## MgZn5Te6 [P3m1]
r2SCAN meta-GGA results
volume of the conventional unit cell: 352.8 Å³
number of formula units Z: 1
volume per atom: 29.40 Å³

## Fe2ZrGa [Fm-3m]
r2SCAN meta-GGA results
volume of the conventional unit cell: 238.1 Å³
number of formula units Z: 4

## Ta2WPtSi4 [Pm]
PET-OMAD-S (machine-learned potential) results
volume of the conventional unit cell: 118.3 Å³
number of formula units Z: 1
volume per atom: 14.78 Å³

## Ti3VSi2Ge2 [Pmmm]
PET-OMAD-S (machine-learned potential) results
volume of the conventional unit cell: 115.7 Å³
number of atoms in the cell: 8

## CoTe [P63/mmc]
DFT (PBEsol) results
volume of the conventional unit cell: 66.81 Å³
number of atoms in the cell: 4

## Zr4FeAl2O [P-3m1]
GAM results
volume of the conventional unit cell: 137.7 Å³
number of atoms in the cell: 8
volume per atom: 17.21 Å³

## Mg2ZnNiF8 [P-1]
SevenNet-0 (machine-learned potential) results
volume of the conventional unit cell: 139.2 Å³
number of formula units Z: 1

## LuCuO2 [P63/mmc]
MS0 results
volume of the conventional unit cell: 116.7 Å³
number of formula units Z: 2